Calculated properties

## ZnGaAlS2O2 (C2)
LDA results
cell volume V: 220.2 Å³
number of formula units Z: 2

## Pt₂IBr₃ (P1)
PBEsol results
unit cell volume: 345.2 Å³
number of formula units Z: 2
volume per atom: 28.77 Å³

## BC4 (R-3m)
PBE results
volume of the unit cell (hexagonal axes): 182.1 Å³
number of atoms in the cell: 30

## Al₂SnO₄ (Ama2)
r²SCAN+rVV10 results
conventional cell volume (28 atoms): 387.0 Å³
volume per atom: 13.82 Å³